Simulation summary

C₁₂H₉ClN₂O₂Ru (P-1, #2), 99Ru Mössbauer spectrum | r2SCAN+rVV10 | ruthenium isomer shift referenced to metallic ruthenium: -0.03 mm/s | quadrupolar coupling constant at the Ru nucleus: 0.20 mm/s | main component V_zz of the EFG tensor at Ru: 2.64 ×10²¹ V/m² | EFG asymmetry parameter η at the Ru site: 0.40
La2RuIr3P4 (P-4m2), 99Ru Mössbauer spectrum | DFT-r2SCAN | ruthenium isomer shift referenced to metallic ruthenium: -0.56 mm/s | quadrupolar coupling constant at the Ru nucleus: -0.44 mm/s | main component V_zz of the EFG tensor at Ru: -5.68 ×10²¹ V/m² | EFG asymmetry parameter η at the Ru site: 0.00